Calculated properties

Compound & Symmetry & Functional & Magnetic moment [μ_B/atom] \\
\hline
S$_5$Sc$_3$Tl & #12 & r2SCAN+rVV10 & 0.00 \\